Within r²SCAN, Pb3Mg3TeO14P2 (P321, No. 150) is found to have a highest phonon frequency of 1108 cm-1, a highest longitudinal phonon frequency at gamma of 1102 cm-1, a mean phonon frequency of 402 cm-1, a Debye temperature of the mean phonon frequency of 772 K, a widest phonon gap of 193 cm-1 and a zero point energy of 74.8 meV/atom. BaSr3Ag4 (Pm) was studied in r²SCAN, where its formation energy equals -0.3 eV per atom. PtCaSb (P-6m2, No. 187) was studied in r²SCAN, where its states at the Fermi level per eV per atom of its element (Ca 3d) equals 0.21, its states at the Fermi level per eV per atom of its element (Pt 5d) equals 0.28, its states at the Fermi level per eV per atom of its element (Sb 5s) equals 0.024 and its states at the Fermi level per eV per atom of its element (Sb 5p) equals 0.55. Within r²SCAN, Cu2Cr3SnS8 (R-3m) (at 600 K) is found to have a cubic forces at classical thermal displacements percent of harmonic of 25, a four phonon percent of heat carrying phonons scattering of 12 and a tunnelling percent of conductivity of 4. c-boron nitride was studied in rev-vdW-DF2, where its formation energy equals -1.4 eV per atom. In experiments on it, the formation enthalpy is -266.8 kJ/mol (cubic (c-BN), 298 K, fluorine combustion calorimetry). Within WC, MnAu2Ag6 (P-1) (+1% uniaxial strain along [100]) is found to have a calculated band gap of 0.0 eV. Within r2SCAN+rVV10 with HSE06 band edges, an Al vacancy in Al2Cs3Sb3 (P2_1/m, No. 11) (under the most favorable growth conditions for the defect) (remark: further charges may be stable) is found to have a formation energy with Fermi level in mid gap of 1.29 eV. AlSCl (R3m) was studied in HSE06+D3(BJ), where its calculated smallest direct gap equals 5.211 eV. Mg4SrBa3 (P4/mmm, No. 123) was studied in r²SCAN, where its shear modulus equals 11.4 GPa, its Young's modulus equals 28.0 GPa, its Poisson ratio equals 0.23, its density equals 3.04 g/cm³, its hydrostatic bulk modulus equals 17.4 GPa and its universal anisotropy index equals 2.0. Au4CdCa3Ba3 (Cm, No. 8) was studied in GGA-PBEsol, where its mean distance from the Ca site to its 10 nearest neighbours equals 3.423 Å. the rhombohedral CuGaO2 (01-12)/orthorhombic LaYO3 (100) interface was studied in r2SCAN+rVV10 with HSE06 band edges, where its valence offset (film less substrate) equals 1.34 eV and its conduction offset (film less substrate) equals -2.57 eV. ScMg2PN4 (Pmn2_1, No. 31) was studied in r²SCAN, where its electrons per atom (filled shells, Sc 3d) equals 1.4, its band centre from the valence band top (filled shells, Sc 3d) equals -2.34 eV, its electrons per atom (filled shells, P 3p) equals 1.2, its band centre from the valence band top (filled shells, P 3p) equals -4.79 eV, its electrons per atom (filled shells, N 2p) equals 4.6 and its band centre from the valence band top (filled shells, N 2p) equals -2.36 eV. Within r²SCAN, InAg2Mg2 (C2/c, No. 15) is found to have a states at the Fermi level of 0.25 per eV per atom. A Ge–O defect pair (Ge_Y–O_i) in cubic yttrium oxide (Ia-3, No. 206) was studied in HSE (remark: Ge_Y–O_i(-1) is lower with its parts further apart), where its binding energy (positive if they attract) (Fermi level at mid-gap) equals 0.44 eV. U3CdTl4O12 (Im-3m, No. 229) was studied in r²SCAN, where its electron density of states mass equals 6.6 m_e, its effective density of conduction states at 300 K equals 4.2e+20 per cm³, its distance to the next conduction band equals 0.00 eV, its hole mass equals 0.96 m_e, its hole density of states mass equals 2.2 m_e and its effective density of valence states at 300 K equals 8.1e+19 per cm³. YCoO3 (Pnma) (at 600 K) was studied in r2SCAN+U, where its lattice thermal conductivity within one 100 nm grain (a) equals 4.0 W/(m K), its lattice thermal conductivity within one 100 nm grain (b) equals 4.0 W/(m K) and its lattice thermal conductivity within one 100 nm grain (c) equals 3.8 W/(m K). Within r²SCAN, Tm2Na2B2TeO10 (P2_1/c, No. 14) (at T = 600 K) is found to have a frequency below which heat is carried in 100 nm grains (50%) of 64 cm-1 and a frequency below which heat is carried in 100 nm grains (90%) of 394 cm-1. Within r2SCAN with HSE06 band edges, Ce substituting for Ga in β-gallium oxide (C2/m, No. 12) (most favourable growth environment for this defect, position 4i, (x, y, z) = (0.34, 0, 0.19)) (remark: further charges may be stable) is found to have a formation energy with Fermi level at valence band top (charge +1) of -1.32 eV. Ni6Ca3SiB2 (R-3m, No. 166) was studied in r²SCAN (remark: metallic, and in good metals electrons carry most of the heat), where its bulk over shear modulus equals 1.95, its longitudinal sound speed equals 6.00 km/s, its transverse sound speed equals 3.31 km/s, its mean sound speed equals 3.69 km/s, its Debye temperature equals 463 K and its minimum lattice thermal conductivity equals 1.2 W/(m K). I-42d AgGaS2(101) on Fd-3m Ge(110) was studied in r2SCAN+rVV10 with HSE06 band edges, where its valence offset (film less substrate) equals -1.58 eV and its conduction offset (film less substrate) equals 0.0193 eV. Within r2SCAN+rVV10, amorphous silicon magnesium oxide (Mg/(Si+Mg) = 0.37) (remark: a learned potential made the glass; this method failed its lab check; its conductivities tend to be low) is found to have a Allen-Feldman thermal conductivity (600 K) of 1.18 W/(m K). Within r2SCAN+rVV10, Rb10Se4S (I4/m, No. 87) is found to have an energy above hull of 4 meV/atom, a cohesive energy of 2.73 eV/atom and a density of 3.21 g/cm³. Within r²SCAN, NaKS2O7 (P-1, No. 2) is found to have a quadrupole coupling size (Na) of 2.74 MHz and a highest NQR line (Na) of 1.54 MHz. Ta2AuAl (I4/mmm) was studied in GGA-PBEsol, where its lowest optical phonon at the zone centre (negative if imaginary) equals 98.98 cm⁻¹, its resistivity from phonons at 300 K (in the basal plane) equals 11.46 μΩ cm, its resistivity from phonons at 300 K (along c) equals 25.82 μΩ cm, its electron-phonon coupling constant λ equals 0.339 and its electrons' mean free path at 300 K equals 9.302 nm.